We ran r2SCAN meta-GGA on La3Ni4Ge2Si2 in Immm, #71 and found that its cell volume V is 414.5 Å³, its number of atoms in the cell is 22 and its volume per atom is 18.84 Å³.
We ran DFT (PBEsol) on CdPtAl5 in P4/mmm and found that its volume of the unit cell (7 atoms) is 123.2 Å³.
When PBrCl3 in Cm is calculated with r2SCAN+D4, the cell volume is 617.2 Å³ and the number of atoms in the cell is 20.
When K2Nb4Cr2O13 in C2/m, #12 is calculated with PBE+U, the unit cell volume is 629.2 Å³, the number of atoms in the cell is 42 and the volume per atom is 14.98 Å³.
When SrAl2SnO6 in P4/mmm is calculated with MACE-MPA-0 (machine-learned potential), the cell volume is 108.6 Å³ and the number of atoms in the cell is 10.
We ran r2SCAN+D3(BJ) on MgSn4ZnO6 in Cm, #8 and found that its cell volume (24 atoms) is 409.7 Å³.
We ran DFT (PBEsol) on ordered Sn0.2Ge0.8Te in I4/mmm, #139 and found that its volume of the conventional unit cell is 562.3 Å³ and its number of atoms in the cell is 20.
When YMn3V3Ge6 in P6mm is calculated with DFT (PBEsol), the unit cell volume is 188.3 Å³, the number of atoms in the cell is 13 and the volume per atom is 14.49 Å³.
When B2 CoGa is calculated with PET-OMat-S (machine-learned potential), the unit-cell volume is 23.96 Å³ and the number of formula units Z is 1.
We ran r2SCAN meta-GGA on CdCr2Te4 in Fd-3m, #227 and found that its volume of the conventional unit cell is 1590 Å³ and its number of atoms in the cell is 56.
We ran BEEF-vdW on Si-I and found that its unit cell volume (8 atoms) is 162.8 Å³.
When Th2SiGeO8 in I-4m2, #119 is calculated with revTPSS, the conventional cell volume is 336.6 Å³ and the number of formula units Z is 2.